Simulation summary

compound & space group & functional & superconducting temperature by isotropic Eliashberg theory in r2SCAN, with any correction for spin-orbit coupling [K] \\
\hline
Ni3Sn-type LaAl3 & P63/mmc & isotropic Eliashberg theory in r2SCAN & 0.0 \\